DFT results

With PBEsol, we obtain for Nb3 Pd1 in No. 65 a density of states N(E) averaged over approximately EF ± 0.2 eV of 0.845 states/eV per atom and a mean carrier speed at the Fermi energy of 4.558 10⁵ m/s.

Calculations on Ni1 P1 S1 in No. 156 with HSE06 yield a density of states N(E) averaged over approximately EF ± 0.2 eV of 0.271 states/eV per atom and a mean carrier speed at the Fermi energy of 8.235 10⁵ m/s.

Calculations on BaSr2Ca3 in P4/mmm (+1% biaxial strain in the (100) plane) with r²SCAN+D3(BJ) yield a density of states N(E) averaged over approximately EF ± 0.2 eV of 1.440 states/eV per atom, a strain-induced change in total energy of 0.184 meV atom⁻¹ and a half-trace of the in-plane stress tensor (compression negative) of 0.003 GPa.

With r²SCAN, we obtain for Co1 Ge3 La1 in No. 107 a density of states N(E) averaged over approximately EF ± 0.2 eV of 0.354 states/eV per atom.

Experiment gives unstrained Dy1 Ir1 Si3 (I4mm) an ordered moment of 8.7 μB (for Dy, average moment, incommensurate modulated structure, 161Dy Mossbauer). With PBEsol+U, we obtain for Dy1 Ir1 Si3 in No. 107 (uniaxial strain ∥ [100]: -1%) (remark: doubtful: the run may have ended in a false, metastable or unconverged electronic or spin state) a density of states N(E) averaged over approximately EF ± 0.2 eV of 0.992 states/eV per atom, a spin polarization around the Fermi energy of -75.10 % and a largest atomic spin magnetic moment of 4.447 μ_B.

Calculations on Al6 Nb1 Ti1 in No. 123 with HSE06 yield a density of states N(E) averaged over approximately EF ± 0.2 eV of 0.221 states/eV per atom, a modulus of rigidity (Hill average) of 107.3 GPa, a Young's modulus (Voigt–Reuss–Hill average) of 250.4 GPa, a C11 of 238.2 GPa, a C12 of 99.68 GPa and a C13 of 46.82 GPa.

Calculations on Fe2 Ni1 in No. 164 ((112̄0)-plane biaxial strain: -3%, cell clamped out of plane) with LDA yield a density of states N(E) averaged over approximately EF ± 0.2 eV of 1.532 states/eV per atom, a mean carrier speed at the Fermi energy of 2.476 10⁵ m/s, a spin polarization around the Fermi energy of -5.31 % and a largest atomic spin magnetic moment of 1.832 μ_B.

With r²SCAN+SOC, we obtain for Pb5 Si2 Sn1 in No. 38 a density of states N(E) averaged over approximately EF ± 0.2 eV of 0.129 states/eV per atom.